Crystal & Symmetry & Theory & Remark & Result \\
\hline
orthorhombic Sr3Fe2O5(OH)2 & #65 & r2SCAN+rVV10 & - & cell volume 347.8 Å³; number of atoms in the cell 28 \\
rhombohedral Ba2Rh2Zn & #166 & DFT (PBEsol) & doubtful: the cell's symmetry or starting geometry may have kept it from a lower structure & unit-cell volume (hexagonal axes) 482.4 Å³; number of atoms in the cell 15 \\
D022 tantalum trialuminide & #139 & EAM (force field) & - & volume of the unit cell (8 atoms) 134.7 Å³; volume per atom 16.84 Å³ \\
cubic YAg2Al & #225 & DFT-LDA & - & unit-cell volume 296.0 Å³; number of atoms in the cell 16; volume per atom 18.50 Å³ \\
C16H4F6P2Se2 & P-1 & r2SCAN+D3(BJ) & - & conventional cell volume 379.6 Å³; number of atoms in the cell 30 \\
AgAl & Cmmm & DFT (PBEsol) & - & conventional cell volume 66.05 Å³; number of atoms in the cell 4; volume per atom 16.51 Å³ \\
monoclinic Cs2RbGaO3 & #12 & r2SCAN meta-GGA & - & conventional cell volume (28 atoms) 626.9 Å³ \\
C17H17NO5 & P-1 & r2SCAN+rVV10 & - & unit cell volume 729.6 Å³; number of formula units Z 2; volume per atom 9.120 Å³ \\